DFT results

DFT-PBEsol predicts that Pd2Au2In3Sn (Amm2) (-1.2% uniaxial strain along [001]) (remark: doubtful) has a total energy per atom referenced to zero strain of 0.735 meV atom⁻¹.